formula  space group  functional  mean distance from Sr to its 7 nearest neighbours [Å]  mean distance from Ba to its 7 nearest neighbours [Å]
Ba3SrZn4O8  Pm  r²SCAN  2.679  2.787